{"formula": "Al4Ir5Zn", "sg": "P4/mmm, No. 123", "xc": "r2SCAN", "single-crystal elastic constant C11 [GPa]": 425, "single-crystal elastic constant C12 [GPa]": 160, "single-crystal elastic constant C13 [GPa]": 163, "single-crystal elastic constant C33 [GPa]": 410, "single-crystal elastic constant C44 [GPa]": 141, "single-crystal elastic constant C66 [GPa]": 143}
{"formula": "C4H5F2NO2", "sg": "P21/c, No. 14", "xc": "r2SCAN+rVV10", "single-crystal elastic constant C46 [GPa]": 1.9}
{"formula": "Cu4IrZn5", "sg": "P4/mmm, No. 123", "xc": "r2SCAN", "single-crystal elastic constant C11 [GPa]": 172, "single-crystal elastic constant C12 [GPa]": 139, "single-crystal elastic constant C13 [GPa]": 135, "single-crystal elastic constant C33 [GPa]": 181, "single-crystal elastic constant C44 [GPa]": 97.8, "single-crystal elastic constant C66 [GPa]": 110}
{"formula": "As2Co2Eu", "sg": "I4/mmm, No. 139", "xc": "r2SCAN", "single-crystal elastic constant C11 [GPa]": 204, "single-crystal elastic constant C12 [GPa]": 32.4, "single-crystal elastic constant C13 [GPa]": 62.8, "single-crystal elastic constant C33 [GPa]": 91.9, "single-crystal elastic constant C44 [GPa]": 61.2, "single-crystal elastic constant C66 [GPa]": 57.7}